InPaV₂O₈ in No. 82
functional: r²SCAN
Curie point: 36 K
mean-field ordering temperature: 44 K
Weiss constant θ: 43 K
magnon bandwidth: 32 meV
spin wave stiffness parameter Dsw: 95 meV Å²
exchange stiffness constant: 0.55 pJ/m

IrF₄ in No. 19
functional: r²SCAN
Curie point: 22 K
mean-field ordering temperature: 42 K
Weiss constant θ: 42 K
magnon bandwidth: 48 meV
spin wave stiffness parameter Dsw: 24 meV Å²
exchange stiffness constant: 0.15 pJ/m